Crystal, Space group, System, Method, Remark, Result
Na2Cr3Hf4Si3O24, "P1, triclinic", -, r²SCAN, -, net spin moment 0.00 μB per atom
Sn2F3Br, Cmcm, -, SOGGA, -, "relative permittivity εr (electronic contribution, averaged over directions) 4.377; static refractive index n(0) averaged over directions 2.092"
Co2RuInC (cobalt ruthenium indium carbide), "P4/mmm, tetragonal", -, r²SCAN, -, average volume per atom 12.1 Å³ per atom
Ag3BO3, "R-3c, rhombohedral", -, r²SCAN, -, electric field gradient Vzz at O -7.48 ×10²¹ V/m²; η of the EFG at O 0.41; magnitude of the O quadrupole coupling constant 4.63 MHz; maximum oxygen nuclear quadrupole resonance (NQR) frequency 1.35 MHz
I-42d CuPN2(101) on Pa-3 ZnSe2(100), -, -, r2SCAN+rVV10 with HSE06 band edges, -, Ev(CuPN2) - Ev(ZnSe2) -1.05 eV; Ec(CuPN2) - Ec(ZnSe2) 0.58 eV
CaSeO4, "I4_1/a, tetragonal", "Ca_{i}, chemical potential limit: equilibrium with host decomposition phases", r2SCAN with HSE06 band edges, further charges may be stable, formation energy E_f of the defect with charge +1 for a Fermi level at the top of the valence band 2.43 eV; formation energy E_f of the defect with charge 0 for a Fermi level at the top of the valence band 5.71 eV
bilayer with MoSe2 on top of BiTeBr, -, -, r2SCAN+rVV10, "unreliable, as it has next to no gap", binding energy Eb 12.61 meV/Å²; d_interlayer 3.495 angstrom
intermetallic RhAuZn6, "Fmmm, orthorhombic", -, r²SCAN, -, hyperbolic bandwidth 0.00 eV; mean interband ε″ (800–2500 nm) 43
LiCoGeO4, "Imma, orthorhombic", -, r2SCAN+U, -, average net Bader charge per Li atom 0.90 e; average net Bader charge per Co atom 1.50 e; average net Bader charge per Ge atom 2.49 e; average net Bader charge per O atom -1.22 e
orthorhombic BaPd(111)/orthorhombic MoO3(100), -, -, r2SCAN+rVV10 with HSE06 band edges, this method failed a lab check: a barrier's change between two metals on one substrate, barrier height ΦBn 0.18 eV; barrier height ΦBp 3.03 eV
ordered Sn0.5Si0.5F3, "R-3m, rhombohedral", -, G0W0 with the Bethe-Salpeter equation (from r2SCAN), -, energy of the lowest-lying direct excitonic state at the G₀W₀+BSE level 7.65 eV; calculated excitonic binding energy entering the optical bandgap 1.06 eV
intermetallic MgHfIr2, "P4/mmm, tetragonal", -, r²SCAN, -, compression modulus 186 GPa
wurtzite InN, P63mc, -1.6% uniaxial strain along [11-20], GFN1-xTB (tight binding), -, lowest zone-center optical phonon frequency (negative if imaginary) 67.82 cm^-1
CaRu2B2 (calcium ruthenium boride), "Fddd, orthorhombic", spin-restricted, r²SCAN, -, average volume per atom 14.5 Å³ per atom
TiAgInSn, Pmmm, on the lattice of ZrAgInSn, vdW-DF-cx, -, calculated E_gap 0.00 eV
BaCdSbCl, P4/nmm, -, HSE, -, calculated E_gap 0.41 eV
Ba3InSe4Br, "I4/mcm, tetragonal", "Ba_{In}, defect formation energy minimized over growth conditions", r2SCAN+rVV10 with HSE06 band edges, -, ΔHf (EF = E_VBM + Eg/2) 2.78 eV
MnTe2 (manganese telluride), "Cmce, orthorhombic", ε_biax = +1.6% in the (001) plane, PBEsol+DMFT, -, largest long-lived d-shell local moment in the paramagnetic state 3.121 μ_B; max. instantaneous d moment 3.351 μ_B
ordered LiTa0.25Nb0.75O3, "R3, rhombohedral", at 600 kelvin, r²SCAN, -, median mean free path of heat carriers 8.5 nm; v_median of heat-carrying phonons 3.4 km/s; κ-weighted median phonon relaxation time 2.2 ps
intermetallic Sc2ZrSn, "P4/mmm, tetragonal", -, r²SCAN, -, electronic density of states N(EF) with SO coupling 0.87 per eV per atom
CaGa2S4 (calcium gallium sulfide), "Cccm, orthorhombic", p-type carriers, HSE06 with spin–orbit coupling, -, thermoelectric power at room temperature and a carrier density of 1e+18 cm⁻³ 590 μV K⁻¹; thermoelectric power at room temperature and a carrier density of 1e+19 cm⁻³ 393 μV K⁻¹; thermoelectric power at room temperature and a carrier density of 1e+20 cm⁻³ 210 μV K⁻¹; thermoelectric power at room temperature and a carrier density of 1e+21 cm⁻³ 62 μV K⁻¹
NiTeS, "Pmn2_1, orthorhombic", -, r²SCAN, -, formation energy -0.23 eV per atom
intermetallic Y2Pd9Sn, "P4/mmm, tetragonal", -, r²SCAN, "metallic, and in good metals electrons carry most of the heat", B/G ratio 2.51; longitudinal sound velocity vL 4.65 km/s; shear sound velocity 2.37 km/s; Debye velocity 2.66 km/s; characteristic Debye temperature Θ 309 K; minimum lattice thermal conductivity κ_min 0.80 W/m·K
Sc6SnAs3P2, C2/m, -, r²SCAN, -, perceptual lightness L* 71; a* value -1; yellowness (b*) 1; chroma C* 2
C6H2B2Cl2Se4, P-1, -3% biaxial strain in the (001) plane, r2SCAN+D3(BJ), doubtful, direction-averaged hole mass mh (harmonic mean) 2.131 mₑ
ScPdP, P-62m, -, r²SCAN, -, density of states N(E) averaged over approximately EF ± 0.2 eV 0.145 states/eV per atom
Nb2VCo3, P63/mmc, -, r²SCAN, -, elastic shear modulus 94 GPa
ordered RhTeI0.5Br0.5, "Cm, monoclinic", at 300 kelvin, r2SCAN+rVV10, -, "κL,a 2.6 W/m·K; phonon thermal conductivity along b 11 W/m·K; lattice thermal conductivity along the c axis 7.8 W/m·K"
WCo3, P-6m2, -, r²SCAN, -, mean Bader atomic volume of tungsten 14.5 Å3; mean Bader atomic volume of cobalt 11.5 Å3
intermetallic CaZr2Ir2, "I4/mmm, tetragonal", -, GGA-PBEsol, without LO-TO splitting, highest optical phonon frequency at Γ 238 cm^-1
cubic Ge(100)/tetragonal PdS(001) interface, -, -, r2SCAN+rVV10 with HSE06 band edges, -, Ev(Ge) - Ev(PdS) 1.02 eV; Ec(Ge) - Ec(PdS) 0.805 eV
Pb3SSeTe, "P3m1, trigonal", -, WC, -, calculated E_gap 0.34 eV